r2SCAN predicts that a substitutional tellurium dopant next to a substitutional bismuth dopant (TeSi–BiSi) in diamond cubic silicon has a metastable (+3/+2) CTL above the VBM of -0.09 eV and a metastable (+2/+1) CTL above the VBM of -0.11 eV.